First-principles data

Formula & Symmetry & Functional & E$_{hull}$ [meV/atom] & Energy of cohesion [eV/atom] & DOS at the Fermi level [per eV per atom] & Bare Sommerfeld coefficient [mJ/(mol K²)] & Calculated density [g/cm³] \\
\hline
Fe$_{6}$Ge$_{6}$Ti & No. 191 & r2SCAN & 7 & 4.45 & 0.16 & 4.8 & 7.70 \\